CsBrCl₂ (space group Pnma, No. 62) / r2SCAN+rVV10 / density: 3.48 g cm⁻³ / E_compound − E_competing phases: 10 meV per atom / cohesive energy (E_coh): 2.55 eV/atom
Li₃SbO₄ (space group C2/m, No. 12) / DFT-r2SCAN / density: 4.62 g cm⁻³ / E_compound − E_competing phases: 11 meV per atom / cohesive energy (E_coh): 4.34 eV/atom
N₂H₂O₇Br₂ (space group C2, No. 5), ISPIN = 1 / r2SCAN+D4 / density: 2.29 g cm⁻³
MoNbSr₂O₆ (space group P2₁/c, No. 14) / r2SCAN+rVV10 / density: 5.94 g cm⁻³ / cohesive energy (E_coh): 6.35 eV/atom